Simulation summary

CoZr3S6 (R-3) by r2SCAN → plasma frequency 2.29 eV, rms Fermi velocity 3.35 ×10⁵ m/s, resistivity times mean free path 33.9 ×10⁻¹⁶ Ω m², lowest plasma frequency 1.18 eV, highest plasma frequency 2.68 eV, resistivity times mean free path along best axis 25.3 ×10⁻¹⁶ Ω m²
LuPt2B (P6222) by r2SCAN → unscreened plasma energy of free electrons 1.66 eV, least unscreened plasma energy over polarisations 1.40 eV, lowest plasmon 14.81 eV, sunlight absorbed by an opaque piece 47 %, daylight through a 10 nm film 24 %, width of hyperbolic range 0.00 eV
tetragonal SrPt$_3$As (P4mm, no. 99) by r2SCAN → formation energy -0.78 eV per atom
InGaSb (56.25% In)/InAlSb (25% In) heterostructure grown on In$_{0.25}$Al$_{0.75}$Sb(001) by HSE06 with spin–orbit coupling → electron barrier from the first layer into the second 0.807 eV, hole barrier from the first layer into the second 0.402 eV, theoretical first layer's gap 0.209 eV, theoretical second layer's gap 1.42 eV
La3Cu2Ag (P-3m1) by r2SCAN → states at the Fermi level 0.75 per eV per atom
Ag3SbS3 (P21/c) by r2SCAN → elastic constant (C44) 11.9 GPa, elastic constant (C55) 14.2 GPa, elastic constant (C66) 10.0 GPa, elastic constant (C15) 0.3 GPa, elastic constant (C25) 0.9 GPa, elastic constant (C35) -1.0 GPa
trigonal ScGaAlN$_3$ (P3m1, no. 156), +1.5% biaxial (0001) strain at constant perpendicular cell length by PBEsol → theoretical smallest direct gap 2.094 eV
orthorhombic Y$_3$AuC (Pnma, no. 62) by r2SCAN → field gradient Vzz (C) 0.26 ×10²¹ V/m², field gradient's asymmetry (C) 0.76
tetragonal PtCuAg (I4mm, no. 107) by r2SCAN → states at the Fermi level per eV per atom of its element (Pt 5d) 0.43, states at the Fermi level per eV per atom of its element (Cu 3d) 0.15, states at the Fermi level per eV per atom of its element (Ag 4d) 0.058
orthorhombic CuScHfS$_4$ (Imma, no. 74), point defect V$_\text{Hf}$, under the most favorable growth conditions for the defect by r2SCAN with HSE06 band edges (remark: further charges may be stable) → formation energy with Fermi level at valence band top (charge +2) 3.35 eV, formation energy with Fermi level at valence band top (charge 0) 3.14 eV, formation energy with Fermi level at valence band top (charge -1) 4.35 eV, formation energy with Fermi level at valence band top (charge -2) 4.41 eV, formation energy with Fermi level at valence band top (charge -3) 5.01 eV, formation energy with Fermi level at valence band top (charge -4) 5.33 eV
(010)-oriented orthorhombic Ba$_3$SiO surface (Pnma, no. 62), terminated by a half layer of Ba over O, from the bulk band edges by r2SCAN+rVV10 → surface electron affinity 1.45 eV
hexagonal Y$_8$Pt (P$\bar{6}$2m, no. 189) by r2SCAN → formation energy -0.30 eV per atom